formula  space group  theory  result
Ba₂IrO₄  I4/mmm  r2SCAN+rVV10  shear modulus 59 GPa; Young's modulus 154 GPa
Ni₆Rh₂Zn  C2/m  r²SCAN  shear modulus 91.3 GPa; Young's modulus 240 GPa; Poisson ratio 0.31; density 9.89 g/cm³; hydrostatic bulk modulus 212 GPa; universal anisotropy index 0.87
SrRh6As4  P-6m2  r²SCAN  shear modulus 66.1 GPa; Young's modulus 177 GPa; Poisson ratio 0.34; density 9.58 g/cm³; hydrostatic bulk modulus 179 GPa; universal anisotropy index 0.14
KNi(SeO₄)₂  P1̄  r2SCAN+U  shear modulus 23.0 GPa; Young's modulus 56.3 GPa; Poisson ratio 0.22; density 3.73 g/cm³; hydrostatic bulk modulus 26.6 GPa; universal anisotropy index 1.6
YHfAu6  P21/m  r²SCAN  shear modulus 39 GPa; Young's modulus 107 GPa
La₂AuAl₆Si₄  R3̄m  r²SCAN  shear modulus 49.5 GPa; Young's modulus 124 GPa; Poisson ratio 0.26; density 4.57 g/cm³; hydrostatic bulk modulus 85.4 GPa; universal anisotropy index 0.34
Pd₃Pb₂Te  Cmcm  r²SCAN  shear modulus 24 GPa; Young's modulus 65 GPa
MgMn₂Rh₃  P4/mmm  r²SCAN  shear modulus 78.5 GPa; Young's modulus 202 GPa; Poisson ratio 0.29; density 8.67 g/cm³; hydrostatic bulk modulus 156 GPa; universal anisotropy index 0.29
BaPtGeSi2  I4mm  r²SCAN  shear modulus 53.0 GPa; Young's modulus 132 GPa; Poisson ratio 0.25; density 7.49 g/cm³; hydrostatic bulk modulus 87.7 GPa; universal anisotropy index 0.05
SrNi₄Cu₈  I4/mmm  r²SCAN  shear modulus 52 GPa; Young's modulus 137 GPa
MnGe₂O₆  P4₂/mnm  r2SCAN+U  shear modulus 144 GPa; Young's modulus 363 GPa; Poisson ratio 0.26; density 5.87 g/cm³; hydrostatic bulk modulus 247 GPa; universal anisotropy index 1.3
Sc2Fe3Co  R-3m  r²SCAN  shear modulus 75.9 GPa; Young's modulus 190 GPa; Poisson ratio 0.25; density 6.05 g/cm³; hydrostatic bulk modulus 127 GPa; universal anisotropy index 0.19
BaNdFe₂O₅  P4/mmm  r2SCAN+U  shear modulus 77.8 GPa; Young's modulus 198 GPa; Poisson ratio 0.27; density 6.56 g/cm³; hydrostatic bulk modulus 140 GPa; universal anisotropy index 0.49
Ru₆AlSi₅  Immm  r²SCAN  shear modulus 118 GPa; Young's modulus 309 GPa; Poisson ratio 0.31; density 8.61 g/cm³; hydrostatic bulk modulus 272 GPa; universal anisotropy index 0.82
ScTiAu₄  P4/mmm  r²SCAN  shear modulus 50.1 GPa; Young's modulus 135 GPa; Poisson ratio 0.35; density 13.9 g/cm³; hydrostatic bulk modulus 148 GPa; universal anisotropy index 2.7
Y₂AuGa₈  P4/mmm  r²SCAN  shear modulus 32.4 GPa; Young's modulus 85.3 GPa; Poisson ratio 0.32; density 7.34 g/cm³; hydrostatic bulk modulus 76.9 GPa; universal anisotropy index 0.24
Sr₃AuIn₃Ge₂  P6̄2m  r²SCAN  shear modulus 34.8 GPa; Young's modulus 84.9 GPa; Poisson ratio 0.22; density 6.71 g/cm³; hydrostatic bulk modulus 50.7 GPa; universal anisotropy index 0.17
CdGa₆GeAs₈  F4̄3m  LDA  shear modulus 35 GPa; Young's modulus 90 GPa
Ag₁₆Sn₇TcSe₁₆S₈  Pm  r2SCAN+rVV10  shear modulus 10 GPa; Young's modulus 29 GPa
Ba₁₁Os₄O₂₄  I4₁/a  r²SCAN  shear modulus 37.8 GPa; Young's modulus 99.7 GPa; Poisson ratio 0.32; density 7.02 g/cm³; hydrostatic bulk modulus 92.0 GPa; universal anisotropy index 0.01
PdPt₃Ag₂  P3̄m1  r²SCAN  shear modulus 62.6 GPa; Young's modulus 170 GPa; Poisson ratio 0.35; density 16 g/cm³; hydrostatic bulk modulus 194 GPa; universal anisotropy index 1.6
BaCu₂Ge₃O₉·H₂O  Cmcm  r²SCAN  shear modulus 48.1 GPa; Young's modulus 124 GPa; Poisson ratio 0.29; density 5.10 g/cm³; hydrostatic bulk modulus 92.2 GPa; universal anisotropy index 0.40
Y₂TiIr₃Si₄  P4̄m2  r²SCAN  shear modulus 42.2 GPa; Young's modulus 117 GPa; Poisson ratio 0.38; density 8.90 g/cm³; hydrostatic bulk modulus 167 GPa; universal anisotropy index 0.18
CeCr(PO₄)₂  P3̄  r2SCAN+U  shear modulus 59.3 GPa; Young's modulus 139 GPa; Poisson ratio 0.17; density 4.47 g/cm³; hydrostatic bulk modulus 63.1 GPa; universal anisotropy index 1.2